1. Mg2AgInS4 (Cm, #8): hybrid DFT (HSE06) cell volume 379.2 Å³, number of atoms in the cell 16
2. RbNaHgF6 (P312, #149): PET-MAD-S 1.6 (machine-learned potential) unit cell volume (Z = 1) 175.1 Å³, volume per atom 19.46 Å³
3. Ca4N2S (Cmcm, #63): r2SCAN+rVV10 unit-cell volume (Z = 4) 523.3 Å³
4. In2Al2NAs3 (P-4m2, #115): PET-OMat-S (machine-learned potential) cell volume V 182.1 Å³, number of atoms in the cell 8, volume per atom 22.77 Å³
5. HgZnPI (P3m1, #156): PBE+D3(BJ) volume of the conventional unit cell 109.4 Å³, number of formula units Z 1
6. Ag2CuSn (Fm-3m, #225): DFT-PBE cell volume 289.8 Å³, number of atoms in the cell 16, volume per atom 18.11 Å³
7. LiHTe (P21/m): MACE-MPA-0 (machine-learned potential) (remark: doubtful: it relaxed to a cell whose proportions differ from the given one's by over 8%) volume of the unit cell (Z = 2) 121.8 Å³, volume per atom 20.31 Å³
8. KLa4Zn2GeAsO5 (P21/m): DFT (r2SCAN) conventional cell volume (28 atoms) 549.9 Å³
9. Mg3Ir4Sn (Pmmm, #47): DFT (r2SCAN) cell volume (8 atoms) 122.0 Å³
10. Li2SrUTe4 (P2/m, #10): r2SCAN+rVV10 cell volume (Z = 1) 244.4 Å³
11. NiB4 (R-3m, #166): TM conventional cell volume (hexagonal axes, Z = 3) 107.2 Å³
12. SiGe (P-3m1, #164): DFT-PBEsol unit-cell volume 85.04 Å³, number of formula units Z 2
13. CoFe (R-3m, #166): MACE-MPA-0 (machine-learned potential) unit cell volume (hexagonal axes) 69.49 Å³, number of atoms in the cell 6
14. Al2B2N2SbAs (Cm, #8): r2SCAN+SOC unit cell volume 214.3 Å³, number of formula units Z 2
15. Rb2SrSn2Se4 (C2/m, #12): DFT (r2SCAN) volume of the conventional unit cell 601.8 Å³, number of formula units Z 2, volume per atom 33.43 Å³
16. Co4Nb2O9 (P-3c1, #165): DFT (LDA) cell volume V (Z = 2) 279.6 Å³
17. CaNd3Sc4Te8 (P-3m1, #164): DFT (r2SCAN) cell volume V 465.3 Å³, number of atoms in the cell 16
18. Rb24La7VSb16O48 (P-3m1, #164): DFT (r2SCAN) cell volume 2022 Å³, number of atoms in the cell 96
19. PbSnGe2Te4 (R3m, #160): r2SCAN+rVV10 unit cell volume (hexagonal axes) 721.2 Å³, number of formula units Z 3
20. KSn2I5 (I4/mcm, #140): PET-MAD-S 1.6 (machine-learned potential) unit-cell volume (Z = 4) 1275 Å³
21. NbTiCoSi2 (I-4m2): PET-OMat-S (machine-learned potential) unit-cell volume (Z = 2) 145.5 Å³
22. Pb6S2TeSe3 (Cm, #8): MACE-MPA-0 (machine-learned potential) volume of the unit cell (Z = 2) 722.3 Å³
23. AlAsO4 (I-4, #82): r2SCAN+D4 volume of the unit cell (Z = 2) 189.3 Å³, volume per atom 15.77 Å³
24. hexagonal ReB2 (P63/mmc, #194): DFT-PBEsol conventional cell volume (Z = 2) 53.95 Å³, volume per atom 8.991 Å³
25. Pb2BiTaO6 (P4/mmm): DFT (r2SCAN) volume of the conventional unit cell (10 atoms) 152.6 Å³
26. ThSb (Pm-3m): DFT (r2SCAN) cell volume V (Z = 1) 58.20 Å³
27. Ag2ZnCl4 (I-42m, #121): hybrid DFT (HSE06) cell volume 408.8 Å³, number of atoms in the cell 14, volume per atom 29.20 Å³
28. CuCo2O3 (I4/mmm, #139): SevenNet-0 (machine-learned potential) (remark: not the ground state; doubtful: it relaxed to a cell whose proportions differ from the given one's by over 8%) volume of the unit cell 116.0 Å³, number of atoms in the cell 12, volume per atom 9.664 Å³
29. LaGaSi (Pmmm, #47): HSE12+SOC volume of the conventional unit cell 133.6 Å³, number of atoms in the cell 6, volume per atom 22.27 Å³
30. Na3AgTe2 (Ibam, #72): rev-vdW-DF2 unit cell volume (24 atoms) 770.4 Å³, volume per atom 32.10 Å³
31. MgAu3Al5 (Imm2): DFT (r2SCAN) unit cell volume 333.9 Å³, number of formula units Z 2
32. LaMnFeSi2 (I-4m2, #119): DFT-PBEsol unit-cell volume (Z = 2) 161.8 Å³, volume per atom 16.18 Å³